DFT results

B1 Co1 O3 (#167), Al at the B position by r²SCAN with HSE06 band edges => zero phonon line (electron capture at charge +1) 1.91 eV, relaxation energy (electron capture at charge +1) 0.09 eV, emission peak if radiative (electron capture at charge +1) 1.83 eV, emission width at 300 K (electron capture at charge +1) 0.16 eV
V2O5 (Pnma), Si on V's site, site 4c at 0.07 0.25 0.11 by r²SCAN+rVV10 with HSE06 band edges (remark: further charges may be stable) => zero phonon line (hole capture at charge -1) 1.88 eV